Simulation summary

We ran r²SCAN on Al8Mo11N24Re (space group C2, no. 5) and found that its E_surf for the lowest-energy termination of the most easily formed face in the N-rich limit is 1.46 J/m2 and its N-rich-limit work function ϕ of the energetically favoured termination of the easiest-to-form face is 4.78 eV.